First-principles data

| crystal | symmetry | theory | result |
|---|---|---|---|
| Ag₅La | P6/mmm, hexagonal | LDA | unit cell volume 118.3 Å³; number of atoms in the cell 6; volume per atom 19.71 Å³ |
| NbTa₂C₃ | Immm, orthorhombic | PBE | conventional cell volume (Z = 2) 134.9 Å³ |
| TiCuNa₂O₄ | P1̄, triclinic | r2SCAN+U | cell volume 170.2 Å³; number of formula units Z 2 |
| Ga₂Mn₂YC | P4/mmm, tetragonal | vdW-DF-cx | cell volume 83.03 Å³; number of atoms in the cell 6 |
| NaAg3ZrS4 | P-43m | GAM | unit cell volume 247.7 Å³; number of formula units Z 1 |
| IrZn₁₆P₇N₂₄ | Pm, monoclinic | r2SCANh | volume of the conventional unit cell 509.3 Å³; number of formula units Z 1; volume per atom 10.61 Å³ |
| ZnAuAgCl₄ | I4̄, tetragonal | r2SCAN+D4 | unit-cell volume (14 atoms) 341.2 Å³ |
| Eu₂PBr | R3̄m, rhombohedral | PBEsol | unit-cell volume (hexagonal axes, 12 atoms) 318.5 Å³ |
| FeSc₂NaO₆ | R3̄, rhombohedral | LDA | conventional cell volume (hexagonal axes, Z = 3) 327.8 Å³ |
| Ir₅Co | P4/mmm, tetragonal | r2SCAN | conventional cell volume 82.16 Å³; number of formula units Z 1 |
| ω-Ta | P6/mmm | PET-OMAD-S (machine-learned potential) | cell volume V (3 atoms) 53.92 Å³ |
| La2Rh2Ga | Cmce | r2SCAN | volume of the unit cell (Z = 4) 440.6 Å³ |
| Hg₂Mg₄STe₅ | P3m1, trigonal | r2SCAN | volume of the unit cell (Z = 1) 310.6 Å³ |
| Nb₃MgO₆ | P6₃22, hexagonal | r2SCAN | cell volume V 238.4 Å³; number of formula units Z 2; volume per atom 11.92 Å³ |
| Ga₂InAs₃ | P3m1, trigonal | PET-MAD-S 1.6 (machine-learned potential) | unit cell volume (6 atoms) 148.2 Å³; volume per atom 24.71 Å³ |
| Co₂PdSi₆ | P3̄m1, trigonal | MACE-MPA-0 (machine-learned potential) | unit cell volume 126.0 Å³; number of atoms in the cell 9; volume per atom 14.00 Å³ |